DFT results

Q: What does PBEsol give for Zn2Pb2SeSTe2 in Pm, monoclinic?
A: The unit-cell volume is 222.6 Å³ and the number of formula units Z is 1.